Simulation summary

We ran LDA on Au1 Cs1 Hg1 Te2 in No. 67 and found that its conventional cell volume (Z = 4) is 681.3 Å³ and its volume per atom is 34.07 Å³.
When hexagonal GST-147 is calculated with rev-vdW-DF2, the conventional cell volume is 379.4 Å³ and the number of atoms in the cell is 12.
When Ca1 N1 Nb1 O2 in No. 99 is calculated with r2SCAN, the conventional cell volume (5 atoms) is 68.63 Å³ and the volume per atom is 13.73 Å³.
When CuGaAsCl in I212121 is calculated with PBE, the conventional cell volume (Z = 4) is 371.1 Å³ and the volume per atom is 23.20 Å³.
When Al1 Fe1 Ni1 Ti1 in No. 129 is calculated with r2SCAN, the conventional cell volume is 98.00 Å³ and the number of atoms in the cell is 8.
We ran PBEsol on H6 Os1 Sr2 in No. 225 and found that its conventional cell volume is 429.2 Å³ and its number of formula units Z is 4.
When boron monoselenide in No. 42 is calculated with r2SCAN+D3(BJ), the conventional cell volume is 262.6 Å³, the number of atoms in the cell is 16 and the volume per atom is 16.41 Å³.
When TiC in P63mc is calculated with PBE, the conventional cell volume (8 atoms) is 95.31 Å³.
When B3 magnesia is calculated with LDA, the conventional cell volume is 92.62 Å³ and the number of formula units Z is 4.
We ran r2SCAN on Al1 Ba1 Sn3 in No. 147 and found that its conventional cell volume is 987.6 Å³, its number of formula units Z is 6 and its volume per atom is 32.92 Å³.
We ran r2SCAN on potassium lutetium double phosphate in No. 11 and found that its conventional cell volume is 381.9 Å³ and its number of atoms in the cell is 28.
When Al4 Ir3 Pt1 in No. 166 is calculated with PBEsol, the conventional cell volume (hexagonal axes) is 328.5 Å³, the number of atoms in the cell is 24 and the volume per atom is 13.69 Å³.
When Eu1 Ga3 Ni2 in No. 191 is calculated with r2SCAN, the conventional cell volume is 96.54 Å³ and the number of formula units Z is 1.
We ran PBE on L12 ScPd3 in Pm-3m and found that its conventional cell volume is 64.42 Å³, its number of atoms in the cell is 4 and its volume per atom is 16.10 Å³.
When manganese disulfide in No. 227 is calculated with r2SCAN+rVV10, the conventional cell volume is 872.2 Å³ and the number of formula units Z is 16.
We ran PET-MAD-S 1.6 (machine-learned potential) on Cl1 K1 O3 in No. 62 and found that its conventional cell volume is 342.7 Å³, its number of atoms in the cell is 20 and its volume per atom is 17.14 Å³.